{"formula": "A-type Pr2O3", "xc": "r²SCAN", "average phonon frequency of the Pr atoms [cm^-1]": 144, "average phonon frequency of the O atoms [cm^-1]": 364}
{"formula": "BaIn2Te4", "sg": "Cccm, no. 66", "xc": "r²SCAN+rVV10", "average phonon frequency of the Ba atoms [cm^-1]": 74, "average phonon frequency of the In atoms [cm^-1]": 115, "average phonon frequency of the Te atoms [cm^-1]": 95}
{"formula": "double perovskite LiLa2TaO6", "xc": "r²SCAN", "average phonon frequency of the Li atoms [cm^-1]": 302, "average phonon frequency of the La atoms [cm^-1]": 128, "average phonon frequency of the Ta atoms [cm^-1]": 177, "average phonon frequency of the O atoms [cm^-1]": 397}
{"formula": "Na3BiMg2O6", "sg": "C2/m, no. 12", "xc": "r²SCAN", "average phonon frequency of the Na atoms [cm^-1]": 219, "average phonon frequency of the Bi atoms [cm^-1]": 164, "average phonon frequency of the Mg atoms [cm^-1]": 316, "average phonon frequency of the O atoms [cm^-1]": 407}
{"formula": "Sr2P2Se6", "sg": "P21/c, no. 14", "xc": "r²SCAN+rVV10", "average phonon frequency of the Sr atoms [cm^-1]": 101, "average phonon frequency of the P atoms [cm^-1]": 386, "average phonon frequency of the Se atoms [cm^-1]": 134}
{"formula": "C6H4Br2", "sg": "P21/c, no. 14", "xc": "r²SCAN+rVV10", "average phonon frequency of the C atoms [cm^-1]": 827, "average phonon frequency of the H atoms [cm^-1]": 1650, "average phonon frequency of the Br atoms [cm^-1]": 115}
{"formula": "Pb3(IO3)2Cl4", "sg": "C2/c", "xc": "r²SCAN", "average phonon frequency of the Pb atoms [cm^-1]": 59, "average phonon frequency of the I atoms [cm^-1]": 186, "average phonon frequency of the Cl atoms [cm^-1]": 133, "average phonon frequency of the O atoms [cm^-1]": 386}
{"formula": "Ba3Mn2ZrO9", "sg": "P63/mmc", "xc": "r²SCAN+U", "average phonon frequency of the Ba atoms [cm^-1]": 107, "average phonon frequency of the Mn atoms [cm^-1]": 339, "average phonon frequency of the Zr atoms [cm^-1]": 232, "average phonon frequency of the O atoms [cm^-1]": 405}